Simulation summary

compound; symmetry; theory; unscreened plasma frequency [eV]; ⟨v_F²⟩^(1/2) [×10⁶ m/s]; electronic density of states N(EF) for both spin directions [per eV per atom]; dimensionless electron–phonon coupling (EPC) strength λ; electron–phonon transport coupling constant λtr; phonon energy ħω where cumulative λtr(ω) reaches λtr/2 [meV]
CaPdCd; Pnma; r²SCAN; 4.8; 0.69; 0.41; 0.21; 0.21; 11